At the PET-MAD-S 1.6 (machine-learned potential) level, CaIn2Bi (P4/mmm) shows a minimum optical phonon frequency ω$_{min}$ at the Γ point (imaginary modes negative) of -37.96 cm^-1.

According to r2SCAN, VAcO$_4$ (I4$_1$/amd) has a computed minimum direct band gap of 3.59 eV and a computed band gap with SOC of 3.51 eV.

According to r2SCAN+rVV10, PdF$_5$ (C2/c) has a spontaneous magnetization of 0.16 T.

According to r2SCAN, CaCuIn5 (P4/mmm) has a partial DOS of Ca 3d states at E$_F$ per eV and Ca atom of 0.31, a partial DOS of Cu 3d states at E$_F$ per eV and Cu atom of 0.12, a partial DOS of In 5s states at E$_F$ per eV and In atom of 0.10 and a partial DOS of In 5p states at E$_F$ per eV and In atom of 0.32.